PET-OMat-S (machine-learned potential) gives Ga2Al3AsSb4 (Cm) a shear modulus (Hill average) of 29.98 GPa, a Young's modulus (Hill average) of 74.61 GPa, a Poisson's ratio (Hill average) of 0.244, a Vickers hardness (empirical estimate) of 4.526 GPa, a longitudinal speed of sound in a polycrystal of 4.433 km/s and a transverse speed of sound in a polycrystal of 2.578 km/s.
PET-OMat-S+D3(BJ) (machine-learned potential) predicts that Sc2SSeTe (Pm) has a shear modulus (Hill average) of 22.31 GPa, a Young's modulus (Hill average) of 55.41 GPa, a Poisson's ratio (Hill average) of 0.242, a longitudinal speed of sound in a polycrystal of 3.781 km/s, a transverse speed of sound in a polycrystal of 2.206 km/s and an elastic Debye temperature of 253.2 K.
EAM (force field) predicts that Ti2TaMo3 (Cmm2) has a shear modulus (Hill average) of 75.93 GPa, a Young's modulus (Hill average) of 200.2 GPa, a Poisson's ratio (Hill average) of 0.319, a longitudinal speed of sound in a polycrystal of 5.501 km/s, a transverse speed of sound in a polycrystal of 2.839 km/s and an elastic Debye temperature of 371.1 K.
r²SCAN predicts that tetragonal MgLi<sub>2</sub>SiS<sub>4</sub> (I-42m) has a shear modulus (Hill average) of 21.26 GPa, a Young's modulus (Hill average) of 55.35 GPa, an elastic constant C11 of 71.15 GPa, an elastic constant C12 of 44.91 GPa and an elastic constant C13 of 34.37 GPa.
PET-OMat-S+D3(BJ) (machine-learned potential) predicts that monoclinic Bi<sub>2</sub>S<sub>2</sub>Te (C2/m) has a shear modulus (Hill average) of 18.91 GPa, a Young's modulus (Hill average) of 48.74 GPa and a Poisson's ratio (Hill average) of 0.289.
PET-OMat-S (machine-learned potential) gives rhombohedral Ru<sub>2</sub>Pt<sub>3</sub> (R-3m) a shear modulus (Hill average) of 93.88 GPa, a Young's modulus (Hill average) of 250.9 GPa, an elastic constant C11 of 441.9 GPa, an elastic constant C12 of 195.2 GPa, an elastic constant C13 of 156.3 GPa and an elastic constant C33 of 403.4 GPa.
PET-MAD-S 1.6 (machine-learned potential) gives rhombohedral LuTeF (R-3m) a shear modulus (Hill average) of 29.55 GPa, a Young's modulus (Hill average) of 76.90 GPa, an elastic constant C11 of 111.5 GPa, an elastic constant C12 of 41.38 GPa, an elastic constant C13 of 31.91 GPa and an elastic constant C33 of 150.2 GPa.
PET-OMat-S (machine-learned potential) predicts that Sc2MoAl3 (R-3m) has a shear modulus (Hill average) of 59.85 GPa, a Young's modulus (Hill average) of 150.0 GPa, an elastic constant C11 of 168.0 GPa, an elastic constant C12 of 54.10 GPa, an elastic constant C13 of 64.61 GPa and an elastic constant C33 of 217.0 GPa.
MACE-MPA-0 (machine-learned potential) gives monoclinic Cu<sub>2</sub>MgGeS<sub>2</sub>Se<sub>2</sub> (C2) a shear modulus (Hill average) of 21.65 GPa, a Young's modulus (Hill average) of 58.15 GPa, a Poisson's ratio (Hill average) of 0.343, a longitudinal speed of sound in a polycrystal of 4.585 km/s, a transverse speed of sound in a polycrystal of 2.243 km/s and an elastic Debye temperature of 269.7 K.
PET-OMAD-S (machine-learned potential) predicts that LaGa3 (Pmmn) has a shear modulus (Hill average) of 40.10 GPa, a Young's modulus (Hill average) of 101.9 GPa, a Poisson's ratio (Hill average) of 0.271, a longitudinal speed of sound in a polycrystal of 4.261 km/s, a transverse speed of sound in a polycrystal of 2.389 km/s and an elastic Debye temperature of 288.9 K.
MACE-MPA-0 (machine-learned potential) gives orthorhombic Nb<sub>2</sub>V<sub>2</sub>CN<sub>3</sub> (Cmmm) a shear modulus (Hill average) of 119.7 GPa, a Young's modulus (Hill average) of 316.1 GPa, a Poisson's ratio (Hill average) of 0.320, a longitudinal speed of sound in a polycrystal of 7.990 km/s, a transverse speed of sound in a polycrystal of 4.107 km/s and an elastic Debye temperature of 635.7 K.
PET-MAD-S 1.6 (machine-learned potential) gives trigonal Ge<sub>2</sub>SnS<sub>2</sub>Te (P3m1) a shear modulus (Hill average) of 18.94 GPa, a Young's modulus (Hill average) of 46.42 GPa, an elastic constant C11 of 76.30 GPa, an elastic constant C12 of 23.12 GPa, an elastic constant C13 of 21.85 GPa and an elastic constant C33 of 22.10 GPa.
MACE-MPA-0 (machine-learned potential) predicts that monoclinic Mn<sub>3</sub>Fe<sub>9</sub>NiPt<sub>2</sub> (Cm) has a shear modulus (Hill average) of 34.11 GPa, a Young's modulus (Hill average) of 93.18 GPa, a Poisson's ratio (Hill average) of 0.366, a longitudinal speed of sound in a polycrystal of 4.003 km/s, a transverse speed of sound in a polycrystal of 1.842 km/s and an elastic Debye temperature of 267.7 K.
PBEsol predicts that tetragonal Ti<sub>2</sub>Fe<sub>2</sub>Ir<sub>2</sub>AlGa (P-4m2) has a shear modulus (Hill average) of 124.2 GPa, a Young's modulus (Hill average) of 316.8 GPa, an elastic constant C11 of 404.1 GPa, an elastic constant C12 of 140.8 GPa, an elastic constant C13 of 159.5 GPa and an elastic constant C33 of 386.5 GPa.
MACE-MPA-0 (machine-learned potential) predicts that monoclinic IrCoSi<sub>2</sub> (P2<sub>1</sub>) has a shear modulus (Hill average) of 109.0 GPa, a Young's modulus (Hill average) of 287.9 GPa, a Poisson's ratio (Hill average) of 0.321, a longitudinal speed of sound in a polycrystal of 6.263 km/s, a transverse speed of sound in a polycrystal of 3.217 km/s and an elastic Debye temperature of 467.1 K.
PET-OMat-S (machine-learned potential) predicts that Ba2ZnSeO6 (Fm-3m) has a shear modulus (Hill average) of 44.16 GPa, a Young's modulus (Hill average) of 117.9 GPa, an elastic constant C11 of 139.2 GPa, an elastic constant C12 of 109.0 GPa, an elastic constant C44 of 87.26 GPa and a Poisson's ratio (Hill average) of 0.335.
PET-OMat-S+D3(BJ) (machine-learned potential) gives LiAg3Cu2P2S8 (C2) a shear modulus (Hill average) of 18.32 GPa, a Young's modulus (Hill average) of 50.12 GPa, a highest zone-centre vibration of the computed cell of 514.4 cm⁻¹, an energy of mixing from Ag2CuPS4 and Li2CuPS4 in the Aem2 structure of -5.694 meV/atom, a Poisson's ratio (Hill average) of 0.368 and a longitudinal speed of sound in a polycrystal of 4.528 km/s.
PBEsol gives orthorhombic B<sub>3</sub>AlSb<sub>4</sub> (Amm2) a shear modulus (Hill average) of 52.64 GPa, a Young's modulus (Hill average) of 130.3 GPa, a Poisson's ratio (Hill average) of 0.238, a Vickers hardness (empirical estimate) of 7.949 GPa, a longitudinal speed of sound in a polycrystal of 5.286 km/s and a transverse speed of sound in a polycrystal of 3.100 km/s.
PBEsol predicts that trigonal Si<sub>6</sub>Ge<sub>5</sub>C (P31m) has a shear modulus (Hill average) of 63.96 GPa, a Young's modulus (Hill average) of 156.6 GPa, an energy of mixing from SiC and SiGe in the P63mc structure of 103.4 meV/atom, a Poisson's ratio (Hill average) of 0.224, a Vickers hardness (empirical estimate) of 9.657 GPa and a longitudinal speed of sound in a polycrystal of 6.749 km/s.
MACE-MPA-0 (machine-learned potential) predicts that W2CrMn (Fm-3m) (on the lattice of V2CrMn) has a shear modulus (Hill average) of 136.6 GPa, a Young's modulus (Hill average) of 375.8 GPa, an elastic constant C11 of 671.9 GPa, an elastic constant C12 of 417.5 GPa, an elastic constant C44 of 143.3 GPa and a Poisson's ratio (Hill average) of 0.375.
PBEsol predicts that K2PtSeS (C2/c) has a shear modulus (Hill average) of 17.20 GPa, a Young's modulus (Hill average) of 44.30 GPa, a highest zone-centre vibration of the computed cell of 316.3 cm⁻¹, an energy of mixing from K2PtSe2 and K2PtS2 in the Immm structure of 7.335 meV/atom, a Poisson's ratio (Hill average) of 0.288 and a longitudinal speed of sound in a polycrystal of 3.369 km/s.
PET-OMat-S (machine-learned potential) predicts that SrAl2S2Se2 (Cccm) has a shear modulus (Hill average) of 19.72 GPa, a Young's modulus (Hill average) of 49.26 GPa, a highest zone-centre vibration of the computed cell of 467.2 cm⁻¹, a Poisson's ratio (Hill average) of 0.249, a longitudinal speed of sound in a polycrystal of 4.216 km/s and a transverse speed of sound in a polycrystal of 2.437 km/s.
PET-OMAD-S (machine-learned potential) predicts that ScAl5N6 (P31m) has a shear modulus (Hill average) of 97.02 GPa, a Young's modulus (Hill average) of 248.0 GPa, an elastic constant C11 of 332.4 GPa, an elastic constant C12 of 142.5 GPa, an elastic constant C13 of 112.0 GPa and an elastic constant C33 of 288.6 GPa.
MACE-MPA-0 (machine-learned potential) gives cubic Rh<sub>3</sub>Ga (Pm-3m) a shear modulus (Hill average) of 79.15 GPa, a Young's modulus (Hill average) of 212.5 GPa, an elastic constant C11 of 282.5 GPa, an elastic constant C12 of 196.0 GPa, an elastic constant C44 of 118.5 GPa and a Poisson's ratio (Hill average) of 0.343.